First-principles data

| compound | symmetry | system | measured | theory | result |
|---|---|---|---|---|---|
| MnSn3 | Cmce | - | - | DFT (r2SCAN) | E_hull 73 meV/atom; atomisation energy per atom 3.20 eV per atom; total density of states (TDOS) at EF 0.48 per eV per atom; unenhanced Sommerfeld coefficient γ 4.56 mJ/(mol K²); calculated density 7.08 g/cm^3; SOC-corrected formation energy 0.050 eV per atom |
| rhombohedral GeMoO₂ | R-3m | -2% uniaxial strain parallel to [11-20] | - | PBEsol+DMFT | γ 3.248 mJ/(mol K²) |
| rhombohedral In₇S₁₀ | R32 | - | - | r²SCAN+rVV10 | vibrational entropy at 50 K 97 J/(mol K); vibrational entropy at 100 K 224 J/(mol K); vibrational entropy at 200 K 434 J/(mol K); vibrational entropy at 298 K 581 J/(mol K); vibrational entropy at 600 K 864 J/(mol K); vibrational entropy at 1000 K 1076 J/(mol K) |
| cubic Co₂GaTi | Fm-3m | - | - | DFT (r2SCAN) | E_hull 0.0 meV/atom; atomisation energy per atom 4.75 eV per atom; total density of states (TDOS) at EF 0.26 per eV per atom; unenhanced Sommerfeld coefficient γ 2.44 mJ/(mol K²); calculated density 7.94 g/cm^3 |
| Sc2SnC | R-3m | - | - | DFT (r2SCAN) | E_hull 10 meV/atom; atomisation energy per atom 5.51 eV per atom; total density of states (TDOS) at EF 0.37 per eV per atom; unenhanced Sommerfeld coefficient γ 3.52 mJ/(mol K²); calculated density 5.01 g/cm^3; SOC-corrected formation energy -0.776 eV per atom |
| monoclinic AuBi₄Ni | C2/c | - | - | r²SCAN+rVV10 | E_hull 106 meV/atom; atomisation energy per atom 3.05 eV per atom; total density of states (TDOS) at EF 0.57 per eV per atom; unenhanced Sommerfeld coefficient γ 7.98 mJ/(mol K²); calculated density 11.95 g/cm^3; SOC-corrected formation energy 0.143 eV per atom |
| tetragonal Ge₂MgRu₂Sr | P4mm | - | - | DFT (r2SCAN) | E_hull 53 meV/atom; atomisation energy per atom 4.41 eV per atom; total density of states (TDOS) at EF 0.36 per eV per atom; unenhanced Sommerfeld coefficient γ 5.16 mJ/(mol K²); calculated density 6.24 g/cm^3 |
| tetragonal Pd₂Si₂Tb | I4/mmm | - | - | DFT (r2SCAN) | E_hull 0.0 meV/atom; total density of states (TDOS) at EF 0.42 per eV per atom; unenhanced Sommerfeld coefficient γ 4.90 mJ/(mol K²); calculated density 8.37 g/cm^3 |
| tetragonal Al₂NiPt₉ | P4/mmm | - | - | DFT (r2SCAN) | E_hull 33 meV/atom; atomisation energy per atom 5.74 eV per atom; total density of states (TDOS) at EF 0.90 per eV per atom; unenhanced Sommerfeld coefficient γ 25.4 mJ/(mol K²); calculated density 17.71 g/cm^3; SOC-corrected formation energy -0.471 eV per atom |
| rhombohedral CNNbZr | R3m | at the lattice parameters of VZrCN | - | PBEsol+DMFT | γ 3.060 mJ/(mol K²) |
| hexagonal C₂Ga₂NbZr₃ | P-6m2 | - | - | PBEsol+DMFT | γ 5.680 mJ/(mol K²) |
| monoclinic Co₂Ni₃Pt₅ | C2/m | - | - | PBEsol+DMFT | γ 110.4 mJ/(mol K²) |
| ScPt3Zn2 | P4/mmm | - | - | DFT (r2SCAN) | E_hull 69 meV/atom; atomisation energy per atom 4.85 eV per atom; total density of states (TDOS) at EF 0.30 per eV per atom; unenhanced Sommerfeld coefficient γ 4.20 mJ/(mol K²); calculated density 13.92 g/cm^3; SOC-corrected formation energy -0.819 eV per atom |
| hexagonal ordered Ba₀.₅Ca₀.₅Pt₄B | P6/mmm | - | - | DFT (r2SCAN) | E_hull 0.0 meV/atom; atomisation energy per atom 5.88 eV per atom; total density of states (TDOS) at EF 0.43 per eV per atom; unenhanced Sommerfeld coefficient γ 6.12 mJ/(mol K²); calculated density 14.55 g/cm^3; SOC-corrected formation energy -0.688 eV per atom |
| orthorhombic CuNi₂Ta | Pmmn | - | - | DFT (r2SCAN) | E_hull 33 meV/atom; atomisation energy per atom 5.50 eV per atom; total density of states (TDOS) at EF 0.53 per eV per atom; unenhanced Sommerfeld coefficient γ 5.00 mJ/(mol K²); calculated density 12.2 g/cm^3; SOC-corrected formation energy -0.214 eV per atom |
| monoclinic Pd₂SbTe₂ | C2/m | - | - | DFT (r2SCAN) | E_hull 111 meV/atom; atomisation energy per atom 3.33 eV per atom; total density of states (TDOS) at EF 0.48 per eV per atom; unenhanced Sommerfeld coefficient γ 5.60 mJ/(mol K²); calculated density 8.46 g/cm^3; SOC-corrected formation energy -0.263 eV per atom |
| ZnGa9Al2 | P4/mmm | - | - | DFT (r2SCAN) | E_hull 153 meV/atom; atomisation energy per atom 2.70 eV per atom; total density of states (TDOS) at EF 0.39 per eV per atom; unenhanced Sommerfeld coefficient γ 11.0 mJ/(mol K²); calculated density 5.91 g/cm^3 |
| rhombohedral Ir₂Y₃ | R-3 | - | - | DFT (r2SCAN) | E_hull 20 meV/atom; atomisation energy per atom 6.15 eV per atom; total density of states (TDOS) at EF 0.54 per eV per atom; unenhanced Sommerfeld coefficient γ 6.35 mJ/(mol K²); calculated density 9.23 g/cm^3; SOC-corrected formation energy -0.801 eV per atom |
| monoclinic PbSe₃ | P2₁/m | - | - | r²SCAN+rVV10 | vibrational entropy at 50 K 46.4 J/(mol K); vibrational entropy at 100 K 94.0 J/(mol K); vibrational entropy at 200 K 154.4 J/(mol K); vibrational entropy at 298 K 192.4 J/(mol K); vibrational entropy at 600 K 260.8 J/(mol K); vibrational entropy at 1000 K 311.6 J/(mol K) |
| orthorhombic Al₅Ir₂Sr | Immm | - | - | DFT (r2SCAN) | E_hull 31 meV/atom; atomisation energy per atom 4.99 eV per atom; total density of states (TDOS) at EF 0.41 per eV per atom; unenhanced Sommerfeld coefficient γ 7.76 mJ/(mol K²); calculated density 6.63 g/cm^3; SOC-corrected formation energy -0.736 eV per atom |
| orthorhombic AgCu₆Ni | Pmm2 | +2% equibiaxial strain in (010) | - | PBEsol+DMFT | γ 10.376 mJ/(mol K²) |
| monoclinic OTi₅ | C2/c | - | - | DFT (r2SCAN) | E_hull 12 meV/atom; atomisation energy per atom 5.39 eV per atom; total density of states (TDOS) at EF 0.64 per eV per atom; unenhanced Sommerfeld coefficient γ 9.00 mJ/(mol K²); calculated density 4.75 g/cm^3 |
| orthorhombic PtRh₂Te₂ | Ibam | - | - | DFT (r2SCAN) | E_hull 67 meV/atom; atomisation energy per atom 4.48 eV per atom; total density of states (TDOS) at EF 0.30 per eV per atom; unenhanced Sommerfeld coefficient γ 3.50 mJ/(mol K²); calculated density 11.58 g/cm^3; SOC-corrected formation energy -0.230 eV per atom |
| orthorhombic Al₂Sn₃Sr₃ | Cmcm | - | - | DFT (r2SCAN) | E_hull 43 meV/atom; atomisation energy per atom 3.35 eV per atom; total density of states (TDOS) at EF 0.19 per eV per atom; unenhanced Sommerfeld coefficient γ 3.60 mJ/(mol K²); calculated density 4.70 g/cm^3; SOC-corrected formation energy -0.554 eV per atom |
| monoclinic Fe₂Ni₂W | C2/m | - | - | DFT (r2SCAN) | E_hull 168 meV/atom; atomisation energy per atom 5.24 eV per atom; total density of states (TDOS) at EF 0.56 per eV per atom; unenhanced Sommerfeld coefficient γ 6.55 mJ/(mol K²); calculated density 11.45 g/cm^3; SOC-corrected formation energy 0.090 eV per atom |
| orthorhombic AlCrTa | Amm2 | - | - | DFT (r2SCAN) | E_hull 68 meV/atom; atomisation energy per atom 5.18 eV per atom; total density of states (TDOS) at EF 0.56 per eV per atom; unenhanced Sommerfeld coefficient γ 3.93 mJ/(mol K²); calculated density 9.76 g/cm^3; SOC-corrected formation energy -0.169 eV per atom |
| monoclinic Co₃Ni₄ | C2/m | - | - | PBEsol+DMFT | γ 163.73 mJ/(mol K²) |
| SnGe2Se3 | P3m1 | - | - | r²SCAN+rVV10 | vibrational entropy at 50 K 40.2 J/(mol K); vibrational entropy at 100 K 108.6 J/(mol K); vibrational entropy at 200 K 200.4 J/(mol K); vibrational entropy at 298 K 258.0 J/(mol K); vibrational entropy at 600 K 361.2 J/(mol K); vibrational entropy at 1000 K 437.4 J/(mol K) |
| tetragonal CaPRu₂Si | I4mm | - | - | DFT (r2SCAN) | E_hull 0.0 meV/atom; atomisation energy per atom 5.48 eV per atom; total density of states (TDOS) at EF 0.53 per eV per atom; unenhanced Sommerfeld coefficient γ 6.20 mJ/(mol K²); calculated density 6.13 g/cm^3 |
| tetragonal AgRuScY | P4mm | - | - | PBEsol+DMFT | γ 5.596 mJ/(mol K²) |
| rhombohedral Hf₇O₁₆Sr₂ | R-3 | - | - | DFT (r2SCAN) | heat capacity at 50 K and constant volume 78 J/(mol K); heat capacity at 100 K and constant volume 208 J/(mol K); heat capacity at 200 K and constant volume 388 J/(mol K); heat capacity at 298 K and constant volume 482 J/(mol K); heat capacity at 600 K and constant volume 580 J/(mol K); heat capacity at 1000 K and constant volume 608 J/(mol K) |
| WZ AsGa | - | - | AsGa (F-43m): linear thermal expansion coefficient 5.7 10⁻⁶/K (rounded guide value), linear thermal expansion coefficient 6 10⁻⁶/K (approximate), linear thermal expansion coefficient 5.73 10⁻⁶/K (300 K), Grüneisen parameter 0.75 (high-temperature value, thermal expansion); AsGa (zincblende, F-43m): heat capacity 50.6 J/(mol K) (300 K) | DFT (PBEsol) | lowest optical phonon frequency at Γ (imaginary shown as negative) 57.02 cm^-1; mean linear expansion coefficient α at 300 K 5.904 ×10⁻⁶ K⁻¹; α⊥c(300 K) 5.683 ×10⁻⁶ K⁻¹; linear thermal expansion coefficient parallel to the c axis at 300 K 6.345 ×10⁻⁶ K⁻¹; Grüneisen γ(300 K) 0.719; constant-pressure heat capacity at 300 K 46.68 J/(mol K) |